DFT results

Crystal; Symmetry; Case; Functional; Result
cubic ThRuBi; F-43m; -; r2SCAN+rVV10; net magnetization 0.25 μB per atom
tetragonal Eu2OsIr3Si4; P-4m2; -; GGA-PBE; K_0 136 GPa
tetragonal InAlP2; P-4m2; -; AM05; average volume per atom 23.2 A^3/atom
tetragonal Al2AsSb; P-4m2; biaxial ε_∥ = +1%, (001) plane; rSCAN; frequency of the lowest Γ-point optical mode (negative values denote imaginary frequencies) 87.97 1/cm